Calculated properties

Within r2SCAN, the (3 1 0) surface plane of gamma-magnesium orthogermanate is found to have a surface energy of 2.00 J m⁻².
The (1 1 0) surface plane of InLi3Sn2 in Cmcm was studied in r2SCAN+rVV10, where its surface energy equals 0.55 J m⁻².
The (1 1 -1) surface plane of O6Sr2TaTm in P2_1/c was studied in r2SCAN, where its surface energy equals 1.26 J m⁻².
The (1 0 1) surface plane of Ag4Sc5Zn in P4/mmm (13.2 Å thick film) was studied in HSE06 (remark: doubtful: it includes the strain energy of another functional's geometry), where its surface energy equals 1.46 J m⁻².
The (0001) surface plane of FeMoN2 in P6_3/mmc (half a plane of Fe termination above N) was studied in r2SCAN, where its surface energy equals 2.22 J m⁻².
The (3 1 -1) surface plane of Pd5Ti2 in C2/c was studied in r2SCAN, where its surface energy equals 1.89 J m⁻².
The (0 1 5) surface plane of Ir2Ti in Immm was studied in r2SCAN (remark: perhaps lowered by a distortion), where its surface energy equals 1.79 J m⁻².
Within r2SCAN, the (100) surface of MnFeCo2 in P4/mmm is found to have a surface energy of 2.61 J m⁻².
The (10-10) surface of Sc6ZnTe2 in P-62m (20.0 Å film) was studied in r2SCAN+SOC (remark: doubtful: it includes the strain energy of another functional's geometry), where its surface energy equals 0.91 J m⁻².
Within r2SCAN, the (001) surface of RbSc2OTe2 in P4/mmm is found to have a surface energy of 0.26 J m⁻².
Within r2SCAN+D4, the (10-13) surface plane of Bi4Se7Si in P-3m1 is found to have a surface energy of 0.37 J m⁻².
Within r2SCAN, the (1 0 0) surface plane of AlAuY in Pnma (Y termination above Al) is found to have a surface energy of 1.46 J m⁻².
Within PBEsol, the (131) surface of ZrGe2 in Cmcm is found to have a surface energy of 1.39 J m⁻².
Within r2SCAN+rVV10, the (0 1 0) surface plane of CsF6OW in Cm is found to have a surface energy of 0.19 J m⁻².
Within HSE06, the (1 1 0) surface plane of GaIr2Ti8 in C2/m (8.2 Å thick film) (remark: doubtful: it includes the strain energy of another functional's geometry) is found to have a surface energy of 2.11 J m⁻².